Simulation summary

[r2SCAN+rVV10] Y3PoI7 in P3m1: volume = 41.0 Å³/atom
[r²SCAN] AgSeF6 in Fm-3m: volume = 17.8 Å³/atom
[PET-OMat-S (machine-learned potential)] CoSb2-type IrN2, +0.75% axial strain in the [100] direction: volume = 9.4 Å³/atom
[r²SCAN] MnGeO4 in Pmmm: volume = 9.2 Å³/atom
[r²SCAN] AuCuO2 in C2/m: volume = 12.7 Å³/atom
[HISS+SOC] TiRu3 in Pm-3m: volume = 13.6 Å³/atom
[GGA-PBEsol] GaAg2BO4 in I-4, under biaxial strain of +1.5% in the (001) plane: volume = 11.2 Å³/atom
[GGA-PBEsol] Ca5Bi2O2 in P4/mmm, +1.2% biaxial strain in the (001) plane: volume = 24.0 Å³/atom
[PET-MAD-S 1.6 (machine-learned potential)] tetragonal LaSeF: volume = 20.7 Å³/atom
[r2SCAN+D3(BJ)-ATM] V3S5Se in P3m1: volume = 18.0 Å³/atom
[r²SCAN] Al3S4 in Fd-3m: volume = 18.0 Å³/atom
[r2SCAN+U+rVV10] VFr2I6 in R-3m: volume = 41.5 Å³/atom
[r²SCAN] Zn8PtCa3 in R-3m: volume = 18.0 Å³/atom
[PET-OMat-S (machine-learned potential)] Ga3GeCN3 in Pm, at 3 GPa: volume = 11.7 Å³/atom
[r²SCAN] Cd2GeSe4 in P1: volume = 28.2 Å³/atom
[r2SCAN-L] MgLa2GaN in P4/mmm: volume = 22.6 Å³/atom